Computed values

β-Ga2O3, nearest-neighbor Ge_{Ga}–S_{O} pair
functional: HSE
remark: Ge_Ga–S_O(+5) may not be converged; the host may rearrange around Ge_Ga–S_O(+5)
net spin moment (charge +5): 0 μB

gallium nitride (GaN), nearest-neighbor Fe_{Ga}–Li_{Ga} pair
functional: HSE
net spin moment (charge +1): 6 μB
net spin moment (charge -1): 4 μB
net spin moment (charge -2): 5 μB